r2SCAN meta-GGA gives Mn$_{3}$Co$_{4}$As (No. 139) a net magnetization of 1.76 T and a spin polarisation P(E$_{F}$) of 99 %.

r2SCAN meta-GGA predicts that KPtO$_{3}$ (No. 148) has a net magnetization of 0.16 T and a spin polarisation P(E$_{F}$) of -56 %.

r2SCAN meta-GGA gives BaNiHfS$_{3}$ (No. 11) a net magnetization of 0.008 T and a spin polarisation P(E$_{F}$) of 1 %.

r²SCAN+U predicts that Tl2WF6 (P21/c) has a net magnetization of 0.14 T.

r2SCAN meta-GGA predicts that FeIn$_{3}$ (No. 136) has a net magnetization of 0.27 T and a spin polarisation P(E$_{F}$) of 84 %.

r2SCAN meta-GGA gives Cr$_{2}$Se$_{3}$ (No. 2) a net magnetization of 0.69 T and a spin polarisation P(E$_{F}$) of 100 %.

r2SCAN meta-GGA gives La$_{4}$IrSi (No. 11) a net magnetization of 0.043 T and a spin polarisation P(E$_{F}$) of 9 %.

r2SCAN meta-GGA predicts that MgMn$_{2}$Ni$_{9}$ (No. 123) has a net magnetization of 1.02 T and a spin polarisation P(E$_{F}$) of -33 %.

r2SCAN meta-GGA predicts that RhPt$_{9}$Al$_{2}$ (No. 123) has a net magnetization of 0.15 T and a spin polarisation P(E$_{F}$) of -19 %.

r²SCAN+rVV10 predicts that GdPuBr$_{6}$ (No. 5) has a net magnetization of 0.081 T.

r²SCAN+U gives Sr2Ca2Co3FeO12 (Pm) a net magnetization of 0.68 T and a spin polarisation P(E$_{F}$) of 98 %.

r2SCAN meta-GGA predicts that Ag$_{3}$AmF$_{7}$ (No. 8) has a net magnetization of 0.33 T.

r2SCAN meta-GGA gives Sc$_{4}$CuGa$_{3}$ (No. 25) a net magnetization of 0.079 T and a spin polarisation P(E$_{F}$) of 18 %.

r²SCAN+rVV10 predicts that Ba$_{4}$MnSb$_{4}$ (No. 137) has a net magnetization of 0.099 T and a spin polarisation P(E$_{F}$) of 91 %.

r²SCAN+U+rVV10 predicts that MoC$_{3}$OS$_{2}$Cl$_{7}$ (No. 7) has a net magnetization of 0.038 T.

r²SCAN+U+rVV10 predicts that Tl$_{2}$MnAuBr$_{6}$ (No. 1) has a net magnetization of 0.16 T.